Simulation summary

Within r²SCAN, the Sr-Ag-Au-Sn compound SrAgAuSn2 (I-4m2) is found to have a distance to the convex hull of 21 meV atom⁻¹, a cohesive energy (E_coh) of 3.39 eV atom⁻¹, a D(EF) of 0.31 per eV per atom, an unenhanced Sommerfeld coefficient γ of 3.65 mJ/(mol K²), a theoretical density of 8.20 g/cm^3 and a formation enthalpy with spin-orbit coupling of -0.471 eV atom⁻¹. the Y-Rh-Ga compound YRh2Ga5 (Immm) was studied in r²SCAN, where its distance to the convex hull equals 127 meV atom⁻¹, its cohesive energy (E_coh) equals 4.28 eV atom⁻¹, its D(EF) equals 0.38 per eV per atom, its unenhanced Sommerfeld coefficient γ equals 7.20 mJ/(mol K²) and its theoretical density equals 7.72 g/cm^3.